Q: What does r2SCAN meta-GGA give for TcRb2F6 (No. 164) (evaluated at temperature T = 300 K)?
A: The lattice thermal conductivity is 1.2 W/m-K, the lattice thermal conductivity κ_pure of isotopically pure material is 1.2 W/m-K, the lattice thermal conductivity κL for 100 nm grains is 1.1 W/m-K, the phonon thermal diffusivity Dph is 0.53 mm²/s, the volumetric specific heat at constant volume is 2.19 MJ/(m³ K) and the specific-heat-weighted anharmonic phonon linewidth in percent of frequency is 5.3.